First-principles data

According to DD-RSH-CAM, an O vacancy in L-antimony(III) oxide fluoride (remark: further charges may be stable) has a (2+/0) level relative to the valence band maximum of 3.13 eV and a (2+/0) level's depth below the conduction band minimum of 2.10 eV. According to HSE, interstitial H in BiScO3 [C2/c] has a (+/-) level relative to the valence band maximum of 3.33 eV and a (+/-) level's depth below the conduction band minimum of 0.56 eV.